| Formula | Theory | Remark | Modulus of elasticity [GPa] | Average bond length [Å] | Formation energy [eV per atom] | Pressure [GPa] |
|---|---|---|---|---|---|---|
| glassy Si–C–N–H (36 at.% Si, 20 at.% C, 23 at.% N and 21 at.% H, density 2.176 g/cm³) | r²SCAN+rVV10 | a learned potential made the glass | 135.308 | 1.837 | -0.350 | -5.634 |